orthorhombic KRb3Cl4F4 (Amm2) was studied in vdW-DF-C09, where its cell volume per atom equals 23 Å³/atom.

cubic MgSc3O (Pm-3m) was studied in MACE-MPA-0 (machine-learned potential), where its lowest zone-center optical phonon frequency (negative if imaginary) equals 173.8 1/cm.

Within GGA-PBEsol, rhombohedral CdAlPSe (R3m) is found to have a lowest zone-center optical phonon frequency (negative if imaginary) of 60.10 1/cm, an orientationally averaged electronic relative permittivity εr,∞ of 8.017, an average lattice thermal conductivity at room temperature of 11.31 W/mK, a lattice thermal conductivity κ⊥ (normal to c) at room temperature of 12.03 W/mK, a lattice thermal conductivity κL along c at room temperature of 9.875 W/mK and an isotropic average of the lattice thermal conductivity tensor at room temperature in the absence of isotopic disorder of 11.68 W/mK.

orthorhombic Hg2TeI (Ima2) was studied in r2SCAN+rVV10, where its unscreened Drude plasma energy equals 3.17 eV, its minimum unscreened plasma energy over polarizations equals 0.29 eV, its lowest-energy plasmon equals 12.51 eV, its solar absorptance αs (opaque) equals 60 %, its light transmittance τv of a 10 nm layer equals 61 % and its hyperbolic window width equals 1.39 eV.

orthorhombic Ra2CdAs2 (Cmc21) was studied in r2SCAN+rVV10, where its computed Eg equals 0.5 eV.

Within GGA-PBEsol, SrCa3Mg2Se6 (C2) is found to have an orientationally averaged electronic relative permittivity εr,∞ of 6.110 and a long-wavelength index of refraction (isotropic average) of 2.472.

IrSbAs (P21/c) was studied in r²SCAN, where its VB1–VB2 splitting equals 0.58 eV.

Sr3Ir7Zn2 (R-3m) was studied in r²SCAN, where its electric field gradient (EFG) Vzz at zinc nuclei equals -9.25 ×10²¹ V/m², its (Vxx − Vyy)/Vzz at the Zn site equals 0.00, its Zn NQCC (absolute value) equals 27.3 MHz and its Zn NQR frequency ν_NQR (highest line) equals 8.18 MHz.

Li_Mg in tetragonal Mg4TeSe2S (P-4m2) (site 2g at 0 0.5 0.15, in the growth that favours it most) was studied in r2SCAN+rVV10 with HSE06 band edges (remark: further charges may be stable), where its ΔHf (EF = E_VBM + Eg/2) equals 0.33 eV.

Within r2SCAN + SOC, positive charge carriers (holes) in monoclinic BiNbO4 (bismuth niobate) (C2/c) is found to have a maximum S²σ/τ at room temperature of 18 ×10¹⁰ W/(m K² s), a maximum S²σ/τ at 600 K of 38 ×10¹⁰ W/(m K² s) and a maximum S²σ/τ at 900 K of 53 ×10¹⁰ W/(m K² s).

Within r²SCAN, rhombohedral CeNpPSe (R3m) is found to have a computed SOC-corrected band gap of 0.00 eV.

Within r2SCAN+U+rVV10, tetragonal Cs2WI2Cl4 (I4/mmm) is found to have a W spin moment magnitude (with SOC) of 1.22 Bohr magnetons.

rhombohedral antimony(III) telluride (R-3m) was studied in BLYP (remark: it relaxed far from the starting structure; of the electrons alone, at long wavelengths), where its refractive index n equals 3.86 and its refractive index anisotropy (Δn) equals 3.02. In experiments on Sb2Te3 (R-3m), the refractive index is 9 (trigonal).

rhombohedral KSr2O6I (R-3) (+1.5% biaxial strain in the (11-20) plane, other dimensions held) was studied in HSE, where its computed direct band gap equals 4.873 eV.

Cs2Ag2UTe4 (C2/m) was studied in r2SCAN+rVV10, where its m*_DOS (electrons) equals 2.9 m_e, its effective density of states for electrons at room temperature equals 1.3e+20 cm⁻³, its spacing of the two lowest conduction bands in the spin channel of the CBM equals 0.13 eV, its opposite-spin CB edge relative to the overall CB minimum equals 1.12 eV, its hole mass equals 0.82 m_e and its hole DOS effective mass equals 0.88 m_e.

hexagonal La2B3Cl (P-6m2) was studied in r²SCAN, where its ρλ along the worst axis equals 49.1 ×10⁻¹⁶ Ω m².

Within r²SCAN, monoclinic AuGeP (C2) is found to have a vibrational free energy at 50 K of 39 meV per atom, a vibrational free energy at 100 K of 35 meV per atom, a vibrational free energy at 200 K of 18 meV per atom, a vibrational free energy at 298 K of -9 meV per atom, a vibrational free energy at 600 K of -134 meV per atom and a vibrational free energy at 1000 K of -357 meV per atom.

CaO (P63/mmc) was studied in GGA-PBEsol, where its Hill-averaged shear modulus GH equals 64.39 GPa, its polycrystalline Young's modulus (Hill) equals 161.8 GPa, its c11 equals 203.5 GPa, its c12 equals 77.12 GPa and its c13 equals 32.53 GPa. In the lab, CaO (Fm-3m) shows a Young's modulus of 181 GPa (polycrystal, 273 K). In the lab, CaO (rock salt, Fm-3m) shows a shear modulus of 81.4 GPa (298 K, Hill average of single-crystal constants, ultrasonic pulse).

Within r2SCAN+rVV10, monoclinic C26H39Cl2N2O4Y (C2) is found to have a m*_DOS (electrons) of 16 m_e, an effective density of states for electrons at room temperature of 1.7e+21 cm⁻³, a ΔE to next CB of 0.40 eV, a hole DOS effective mass of 14 m_e, a 300 K effective density of valence-band states NV of 1.4e+21 cm⁻³ and a VB1–VB2 splitting of 0.44 eV.

Within GGA-PBEsol, the (111) surface of AuCu3-type YSn3 (Pm-3m) (5.4 Å film) (remark: doubtful) is found to have an electronic DOS in a window of about ±0.2 eV centered on the Fermi energy of 0.706 states/eV per atom.

Within r2SCAN+U, tetragonal ZnMn2F6 (P42/mnm) (at 300 K) is found to have a κph ∥ a of 5.4 W/mK, a LTC along the b-axis of 5.4 W/mK and a c-axis lattice thermal conductivity of 6.9 W/mK.

Within PET-OMat-S (machine-learned potential), tetragonal SrNi2Si2 (I4/mmm) is found to have a lowest zone-center optical phonon frequency (negative if imaginary) of 116.8 1/cm.

Within HSE, triclinic RbAmI6 (P-1) is found to have a computed Eg of 1.0 eV.

the cubic cadmium oxide (100)/tetragonal Ga2AsP(100) [zincblende (110)] interface was studied in r2SCAN+rVV10, where its work per unit area to separate the interface into two free surfaces equals 0.883 J/m2, its minimum atom–atom distance between film and substrate equals 1.90 Å and its interface dipole Δ equals -1.36 eV.